Simulation summary

With PBEsol+DMFT at 600 K, we obtain for manganese orthosilicate (No. 227) (double counting: following, kelvin: 600) a magnetic ions' share of the states at the poorer edge of the gap by DMFT, taken as 0 if there is no gap or a wide band sets it of 0.0 % and a mean lasting moment of the Mn atoms by DMFT of 4.8 μB.